r²SCAN gives CrRh12Zn3 in P4/mmm a convex hull distance ΔE_hull of 62 meV/atom, a cohesive energy per atom of 4.71 eV/atom, a DOS(E_F) of 0.99 per eV per atom, a bare Sommerfeld coefficient of 37.3 mJ/(mol K²) and a mass density of 11.31 g cm⁻³.
r²SCAN predicts that Mg5RhPd6 in Immm has a convex hull distance ΔE_hull of 51 meV/atom, a cohesive energy per atom of 3.80 eV/atom, a DOS(E_F) of 0.37 per eV per atom, a bare Sommerfeld coefficient of 10.6 mJ/(mol K²) and a mass density of 7.76 g cm⁻³.
r2SCAN+rVV10 predicts that La4CoTe2 in I4/mmm has a convex hull distance ΔE_hull of 86 meV/atom, a cohesive energy per atom of 4.84 eV/atom, a DOS(E_F) of 0.71 per eV per atom, a bare Sommerfeld coefficient of 11.69 mJ/(mol K²), a mass density of 6.82 g cm⁻³ and a formation energy E_f calculated with spin–orbit coupling (SOC) of -0.988 eV/atom.
r²SCAN predicts that Sc2HfAl6 in P6/mmm has a convex hull distance ΔE_hull of 53 meV/atom, a cohesive energy per atom of 4.47 eV/atom, a DOS(E_F) of 0.30 per eV per atom, a bare Sommerfeld coefficient of 6.39 mJ/(mol K²), a mass density of 4.44 g cm⁻³ and a formation energy E_f calculated with spin–orbit coupling (SOC) of -0.470 eV/atom.
r²SCAN predicts that ZrTiSnC in P6_3mc has a convex hull distance ΔE_hull of 31 meV/atom, a cohesive energy per atom of 6.12 eV/atom, a DOS(E_F) of 0.43 per eV per atom, a bare Sommerfeld coefficient of 4.00 mJ/(mol K²), a mass density of 6.80 g cm⁻³ and a formation energy E_f calculated with spin–orbit coupling (SOC) of -0.809 eV/atom.
r²SCAN gives La2Ni4PdSi3 in P-4m2 a convex hull distance ΔE_hull of 92 meV/atom, a cohesive energy per atom of 5.13 eV/atom, a DOS(E_F) of 0.71 per eV per atom, a bare Sommerfeld coefficient of 16.8 mJ/(mol K²) and a mass density of 7.11 g cm⁻³.
r²SCAN predicts that ZrTi6Sn4 in R-3m has a convex hull distance ΔE_hull of 0.0 meV/atom, a cohesive energy per atom of 4.70 eV/atom, a DOS(E_F) of 0.58 per eV per atom, a bare Sommerfeld coefficient of 15.2 mJ/(mol K²), a mass density of 6.61 g cm⁻³ and a formation energy E_f calculated with spin–orbit coupling (SOC) of -0.447 eV/atom.
r²SCAN gives La2WC2 in P4_2/mnm a convex hull distance ΔE_hull of 0.0 meV/atom, a cohesive energy per atom of 6.48 eV/atom, a DOS(E_F) of 0.60 per eV per atom, a bare Sommerfeld coefficient of 7.05 mJ/(mol K²), a mass density of 8.87 g cm⁻³ and a formation energy E_f calculated with spin–orbit coupling (SOC) of -0.266 eV/atom.
r²SCAN predicts that LaMn2Si2 in I4/mmm has a convex hull distance ΔE_hull of 0.0 meV/atom, a cohesive energy per atom of 4.58 eV/atom, a DOS(E_F) of 0.58 per eV per atom, a bare Sommerfeld coefficient of 6.85 mJ/(mol K²) and a mass density of 5.48 g cm⁻³.
r²SCAN gives NaBiSn2S4 in Fmm2 a convex hull distance ΔE_hull of 56 meV/atom, a cohesive energy per atom of 3.34 eV/atom, a DOS(E_F) of 0.017 per eV per atom, a bare Sommerfeld coefficient of 0.32 mJ/(mol K²), a mass density of 5.03 g cm⁻³ and a formation energy E_f calculated with spin–orbit coupling (SOC) of -0.584 eV/atom.
r2SCAN+rVV10 predicts that Eu11Zn6Sb12 in C2/m has a convex hull distance ΔE_hull of 0.0 meV/atom, a cohesive energy per atom of 3.39 eV/atom, a DOS(E_F) of 0.17 per eV per atom, a bare Sommerfeld coefficient of 11.6 mJ/(mol K²), a mass density of 7.09 g cm⁻³ and a formation energy E_f calculated with spin–orbit coupling (SOC) of -0.974 eV/atom.
r²SCAN predicts that Y2PdAu3 in Pmm2 has a convex hull distance ΔE_hull of 102 meV/atom, a cohesive energy per atom of 4.59 eV/atom, a DOS(E_F) of 0.52 per eV per atom, a bare Sommerfeld coefficient of 7.32 mJ/(mol K²), a mass density of 11.19 g cm⁻³ and a formation energy E_f calculated with spin–orbit coupling (SOC) of -0.834 eV/atom.
r²SCAN gives Ca4Pd4Ga3 in C2/c a convex hull distance ΔE_hull of 0.0 meV/atom, a cohesive energy per atom of 3.81 eV/atom, a DOS(E_F) of 0.47 per eV per atom, a bare Sommerfeld coefficient of 12.1 mJ/(mol K²) and a mass density of 5.74 g cm⁻³.
r²SCAN gives Ca2Mg5Zn5 in Pmmm a convex hull distance ΔE_hull of 55 meV/atom, a cohesive energy per atom of 1.81 eV/atom, a DOS(E_F) of 0.39 per eV per atom, a bare Sommerfeld coefficient of 11.0 mJ/(mol K²) and a mass density of 3.49 g cm⁻³.
r²SCAN predicts that Sc3MgAl in Cmcm has a convex hull distance ΔE_hull of 16 meV/atom, a cohesive energy per atom of 3.71 eV/atom, a DOS(E_F) of 0.68 per eV per atom, a bare Sommerfeld coefficient of 8.05 mJ/(mol K²) and a mass density of 2.83 g cm⁻³.
r²SCAN predicts that Ca3Y2TaN6 in C2/m has a convex hull distance ΔE_hull of 76 meV/atom, a cohesive energy per atom of 5.74 eV/atom, a DOS(E_F) of 0.56 per eV per atom, a bare Sommerfeld coefficient of 16.0 mJ/(mol K²), a mass density of 5.61 g cm⁻³ and a formation energy E_f calculated with spin–orbit coupling (SOC) of -1.471 eV/atom.
r²SCAN predicts that TaPd5Au2 in I4/mmm has a convex hull distance ΔE_hull of 0.0 meV/atom, a cohesive energy per atom of 4.75 eV/atom, a DOS(E_F) of 0.37 per eV per atom, a bare Sommerfeld coefficient of 7.04 mJ/(mol K²), a mass density of 14.6 g cm⁻³ and a formation energy E_f calculated with spin–orbit coupling (SOC) of -0.339 eV/atom.
r²SCAN predicts that PuCoC2 in Amm2 has a convex hull distance ΔE_hull of 6 meV/atom, a cohesive energy per atom of 6.02 eV/atom, a DOS(E_F) of 0.32 per eV per atom, a bare Sommerfeld coefficient of 3.00 mJ/(mol K²), a mass density of 11.04 g cm⁻³ and a formation energy E_f calculated with spin–orbit coupling (SOC) of -0.224 eV/atom.
r²SCAN gives AcRePO in P4/nmm a convex hull distance ΔE_hull of 17 meV/atom, a cohesive energy per atom of 6.24 eV/atom, a DOS(E_F) of 0.33 per eV per atom, a bare Sommerfeld coefficient of 3.12 mJ/(mol K²), a mass density of 10.14 g cm⁻³ and a formation energy E_f calculated with spin–orbit coupling (SOC) of -1.905 eV/atom.
r²SCAN gives MnIr8 in I4/mmm a convex hull distance ΔE_hull of 26 meV/atom, a cohesive energy per atom of 6.79 eV/atom, a DOS(E_F) of 0.71 per eV per atom, a bare Sommerfeld coefficient of 15.12 mJ/(mol K²), a mass density of 20.87 g cm⁻³ and a formation energy E_f calculated with spin–orbit coupling (SOC) of -0.108 eV/atom.
r²SCAN gives BaPd3Ge in Imma a convex hull distance ΔE_hull of 28 meV/atom, a cohesive energy per atom of 4.30 eV/atom, a DOS(E_F) of 0.43 per eV per atom, a bare Sommerfeld coefficient of 5.10 mJ/(mol K²) and a mass density of 8.07 g cm⁻³.
r²SCAN gives Sc4FeAl3 in P4/mmm a convex hull distance ΔE_hull of 35 meV/atom, a cohesive energy per atom of 4.31 eV/atom, a DOS(E_F) of 0.55 per eV per atom, a bare Sommerfeld coefficient of 10.32 mJ/(mol K²) and a mass density of 3.54 g cm⁻³.
r²SCAN gives Er5Pt3 in P63/mcm (remark: 4f levels left out) a convex hull distance ΔE_hull of 33 meV/atom, a DOS(E_F) of 0.81 per eV per atom, a bare Sommerfeld coefficient of 15.28 mJ/(mol K²), a mass density of 12.97 g cm⁻³ and a formation energy E_f calculated with spin–orbit coupling (SOC) of -1.132 eV/atom.
r²SCAN predicts that Sr2Ni3PtSn4 in P-4m2 has a convex hull distance ΔE_hull of 42 meV/atom, a cohesive energy per atom of 4.13 eV/atom, a DOS(E_F) of 0.52 per eV per atom, a bare Sommerfeld coefficient of 12.1 mJ/(mol K²), a mass density of 7.96 g cm⁻³ and a formation energy E_f calculated with spin–orbit coupling (SOC) of -0.497 eV/atom.